## CaIn2O4 [Pnma], holes
r2SCAN + spin-orbit coupling results
300 K Seebeck coefficient when doped to 1e+18 carriers per cubic centimeter: 785 μV/K
300 K Seebeck coefficient when doped to 1e+19 carriers per cubic centimeter: 587 μV/K
300 K Seebeck coefficient when doped to 1e+20 carriers per cubic centimeter: 388 μV/K
300 K Seebeck coefficient when doped to 1e+21 carriers per cubic centimeter: 192 μV/K

## Ca4MgAl2Si3O14 [P1], holes
r2SCAN + spin-orbit coupling results
remark: The holes are so heavy that they may hop rather than move in bands, which the calculation assumes
300 K Seebeck coefficient when doped to 1e+18 carriers per cubic centimeter: 718 μV/K
300 K Seebeck coefficient when doped to 1e+19 carriers per cubic centimeter: 519 μV/K
300 K Seebeck coefficient when doped to 1e+20 carriers per cubic centimeter: 320 μV/K
300 K Seebeck coefficient when doped to 1e+21 carriers per cubic centimeter: 108 μV/K

## Sn2CaSe3 [Immm], p-type carriers
HSE06 + spin-orbit coupling results
300 K Seebeck coefficient when doped to 1e+18 carriers per cubic centimeter: 333 μV/K
300 K Seebeck coefficient when doped to 1e+19 carriers per cubic centimeter: 154 μV/K
300 K Seebeck coefficient when doped to 1e+20 carriers per cubic centimeter: 50 μV/K

## Mg3Cs4H10 [Cmce], free carriers (electrons)
r2SCAN + spin-orbit coupling results
300 K Seebeck coefficient when doped to 1e+18 carriers per cubic centimeter: -486 μV/K
300 K Seebeck coefficient when doped to 1e+19 carriers per cubic centimeter: -291 μV/K
300 K Seebeck coefficient when doped to 1e+20 carriers per cubic centimeter: -122 μV/K

## Cu2Sr2S3 [C2/m], free carriers (electrons)
HSE06 + spin-orbit coupling results
300 K Seebeck coefficient when doped to 1e+18 carriers per cubic centimeter: -469 μV/K
300 K Seebeck coefficient when doped to 1e+19 carriers per cubic centimeter: -275 μV/K
300 K Seebeck coefficient when doped to 1e+20 carriers per cubic centimeter: -112 μV/K
300 K Seebeck coefficient when doped to 1e+21 carriers per cubic centimeter: -22 μV/K

## SrY2Si3O10 [P-1], electrons
r2SCAN + spin-orbit coupling results
300 K Seebeck coefficient when doped to 1e+18 carriers per cubic centimeter: -405 μV/K
300 K Seebeck coefficient when doped to 1e+19 carriers per cubic centimeter: -214 μV/K
300 K Seebeck coefficient when doped to 1e+20 carriers per cubic centimeter: -70 μV/K

## aluminum arsenite (AlAsO3) [R-3], p-type carriers
r2SCAN + spin-orbit coupling results
300 K Seebeck coefficient when doped to 1e+18 carriers per cubic centimeter: 523 μV/K
300 K Seebeck coefficient when doped to 1e+19 carriers per cubic centimeter: 327 μV/K
300 K Seebeck coefficient when doped to 1e+20 carriers per cubic centimeter: 151 μV/K
300 K Seebeck coefficient when doped to 1e+21 carriers per cubic centimeter: 51 μV/K

## BeCd4Se5 [I-4], free carriers (electrons)
HSE06 + spin-orbit coupling results
300 K Seebeck coefficient when doped to 1e+18 carriers per cubic centimeter: -243 μV/K
300 K Seebeck coefficient when doped to 1e+19 carriers per cubic centimeter: -87 μV/K
300 K Seebeck coefficient when doped to 1e+20 carriers per cubic centimeter: -23 μV/K